Simulation summary

crystal	space group	functional	conventional cell volume [Å³]	number of formula units Z
TaIrPtNi	I4̄m2	PET-OMat-S (machine-learned potential)	116.9	2